Computed values

We ran r²SCAN on orthorhombic MgIn3 (#69) and found that its unit-cell volume is 389.2 Å³ and its number of atoms in the cell is 16.